Task: estimate the DFT-r2SCAN result for Ca6MgNi2 (space group Immm).
Answer: 3d orbital population per Ni atom (occupied states) 9.2 and occupied Ni 3d band center relative to the Fermi level -1.41 eV

Task: estimate the DFT-r2SCAN result for Ti5Mo4In (space group P4/mmm).
Answer: 5p orbital population per In atom (occupied states) 2.5 and occupied In 5p band center relative to the Fermi level -2.74 eV

Q: What does DFT-r2SCAN give for CrPd₅Sb (space group P4/mmm)?
A: The 3d orbital population per Cr atom (occupied states) is 4.8, the occupied Cr 3d band center relative to the Fermi level is -1.61 eV, the 4d orbital population per Pd atom (occupied states) is 9.4, the occupied Pd 4d band center relative to the Fermi level is -2.97 eV, the 5s orbital population per Sb atom (occupied states) is 1.5 and the occupied Sb 5s band center relative to the Fermi level is -10.31 eV.

Task: estimate the DFT-r2SCAN result for Sr₂PbSi₃O₉ (space group P1̄).
Answer: 6s orbital population per Pb atom (occupied states) 1.8, occupied Pb 6s band centre relative to the VBM -4.81 eV, 6p orbital population per Pb atom (occupied states) 0.9, occupied Pb 6p band centre relative to the VBM -2.33 eV, 3p orbital population per Si atom (occupied states) 0.9 and occupied Si 3p band centre relative to the VBM -4.04 eV